First-principles data

With r²SCAN + spin-orbit coupling, we obtain for holes in SrZr(BO3)2 (R-3) a Seebeck coefficient at 300 K (doping 1e+18 per cm³) of 701 μV/K, a Seebeck coefficient at 300 K (doping 1e+19 per cm³) of 503 μV/K, a Seebeck coefficient at 300 K (doping 1e+20 per cm³) of 308 μV/K and a Seebeck coefficient at 300 K (doping 1e+21 per cm³) of 138 μV/K.

Calculations on electrons in Bi2S3 (R-3m) with r²SCAN + spin-orbit coupling (remark: The undoped crystal's own electrons and holes change the coefficient by 10 μV/K or more up to 10¹⁸ per cm³ at 600 K and up to 10¹⁹ at 900 K, and the second set's often at heavier doping and lower temperature too. Those values hang on the gap, and on giving electrons and holes the same relaxation time. r2SCAN usually makes a gap too narrow. HSE06 gives these bands a gap of 0.61 eV) yield a Seebeck coefficient at 300 K (doping 1e+18 per cm³) of -332 μV/K, a Seebeck coefficient at 300 K (doping 1e+19 per cm³) of -156 μV/K and a Seebeck coefficient at 300 K (doping 1e+20 per cm³) of -57 μV/K.

With r²SCAN + spin-orbit coupling, we obtain for holes in GaAlN2 (Pmc21) a Seebeck coefficient at 300 K (doping 1e+18 per cm³) of 640 μV/K, a Seebeck coefficient at 300 K (doping 1e+19 per cm³) of 442 μV/K, a Seebeck coefficient at 300 K (doping 1e+20 per cm³) of 253 μV/K and a Seebeck coefficient at 300 K (doping 1e+21 per cm³) of 104 μV/K.

With r²SCAN + spin-orbit coupling, we obtain for holes in Mg2Si2As3P (C2) a Seebeck coefficient at 300 K (doping 1e+18 per cm³) of 395 μV/K, a Seebeck coefficient at 300 K (doping 1e+19 per cm³) of 218 μV/K, a Seebeck coefficient at 300 K (doping 1e+20 per cm³) of 129 μV/K and a Seebeck coefficient at 300 K (doping 1e+21 per cm³) of 80 μV/K.

Calculations on n-type carriers in chalcopyrite lithium indium telluride with HSE06 + spin-orbit coupling yield a Seebeck coefficient at 300 K (doping 1e+18 per cm³) of -316 μV/K, a Seebeck coefficient at 300 K (doping 1e+19 per cm³) of -145 μV/K, a Seebeck coefficient at 300 K (doping 1e+20 per cm³) of -90 μV/K and a Seebeck coefficient at 300 K (doping 1e+21 per cm³) of -55 μV/K.

Calculations on n-type carriers in Fe₃Mg₄Yb₄H₂₂ (P4̄3m) with HSE06 + spin-orbit coupling yield a Seebeck coefficient at 300 K (doping 1e+18 per cm³) of -538 μV/K, a Seebeck coefficient at 300 K (doping 1e+19 per cm³) of -344 μV/K, a Seebeck coefficient at 300 K (doping 1e+20 per cm³) of -181 μV/K and a Seebeck coefficient at 300 K (doping 1e+21 per cm³) of -76 μV/K.

Calculations on holes in PdFeZr₂Sb₂ (I4̄2d) with r²SCAN + spin-orbit coupling (remark: The undoped crystal's own electrons and holes change the coefficient by 10 μV/K or more up to 10¹⁸ per cm³ at 600 K and up to 10¹⁹ at 900 K, and the second set's often at heavier doping and lower temperature too. Those values, of which some even have their sign reversed, hang on the gap, and on giving electrons and holes the same relaxation time. HSE06 gives these bands a gap of 1.12 eV) yield a Seebeck coefficient at 300 K (doping 1e+18 per cm³) of 705 μV/K, a Seebeck coefficient at 300 K (doping 1e+19 per cm³) of 507 μV/K, a Seebeck coefficient at 300 K (doping 1e+20 per cm³) of 312 μV/K and a Seebeck coefficient at 300 K (doping 1e+21 per cm³) of 137 μV/K.

Calculations on n-type carriers in TiZr₂Mg₃N₆ (C2/m) with r²SCAN + spin-orbit coupling (remark: The undoped crystal's own electrons and holes change the coefficient by 10 μV/K or more up to 10¹⁸ per cm³ at 900 K, and the second set's often at heavier doping and lower temperature too. Those values hang on the gap, and on giving electrons and holes the same relaxation time. r2SCAN usually makes a gap too narrow. HSE06 gives these bands a gap of 1.72 eV) yield a Seebeck coefficient at 300 K (doping 1e+18 per cm³) of -490 μV/K, a Seebeck coefficient at 300 K (doping 1e+19 per cm³) of -300 μV/K, a Seebeck coefficient at 300 K (doping 1e+20 per cm³) of -138 μV/K and a Seebeck coefficient at 300 K (doping 1e+21 per cm³) of -40 μV/K.

Calculations on n-type carriers in GeSi₇O₁₆ (P3₁21) with HSE06 + spin-orbit coupling yield a Seebeck coefficient at 300 K (doping 1e+18 per cm³) of -413 μV/K, a Seebeck coefficient at 300 K (doping 1e+19 per cm³) of -220 μV/K and a Seebeck coefficient at 300 K (doping 1e+20 per cm³) of -72 μV/K.

With r²SCAN + spin-orbit coupling, we obtain for holes in Y3ONS2 (C2/m) a Seebeck coefficient at 300 K (doping 1e+18 per cm³) of 564 μV/K, a Seebeck coefficient at 300 K (doping 1e+19 per cm³) of 366 μV/K, a Seebeck coefficient at 300 K (doping 1e+20 per cm³) of 175 μV/K and a Seebeck coefficient at 300 K (doping 1e+21 per cm³) of 54 μV/K.

With HSE06 + spin-orbit coupling, we obtain for holes in RhCaF₅ (C2/c) (remark: The holes are so heavy that they may hop rather than move in bands, which the calculation assumes) a Seebeck coefficient at 300 K (doping 1e+18 per cm³) of 774 μV/K, a Seebeck coefficient at 300 K (doping 1e+19 per cm³) of 576 μV/K, a Seebeck coefficient at 300 K (doping 1e+20 per cm³) of 377 μV/K and a Seebeck coefficient at 300 K (doping 1e+21 per cm³) of 177 μV/K.

With HSE06 + spin-orbit coupling, we obtain for holes in D022 Ga₃Ta a Seebeck coefficient at 300 K (doping 1e+18 per cm³) of -10 μV/K, a Seebeck coefficient at 300 K (doping 1e+19 per cm³) of -10 μV/K, a Seebeck coefficient at 300 K (doping 1e+20 per cm³) of -10 μV/K and a Seebeck coefficient at 300 K (doping 1e+21 per cm³) of 19 μV/K.